Simulation summary

[a calculation of effective masses (r2SCAN on HSE06's structure, without spin-orbit coupling)] In2AsSeBr (space group P3m1): ⟨mh*⟩ = 0.96 mₑ, electron effective mass for density of states calculations = 0.15 mₑ, m*e along the lightest axis = 0.13 mₑ, m*e along the heaviest axis = 0.25 mₑ, energy separation to the next conduction band at the CBM = 1.52 eV, hole density-of-states effective mass = 3.01 mₑ
[r2SCAN, averaged at 300 K] SrGa4O7 (space group C2/c): ⟨mh*⟩ = 2.86 mₑ
[r2SCAN, averaged at 300 K] Li2SnO3 (space group C2/c): ⟨mh*⟩ = 1.96 mₑ
[r2SCAN+D4, averaged at 300 K] cadmium selenogallate (space group R-3m): ⟨mh*⟩ = 1.45 mₑ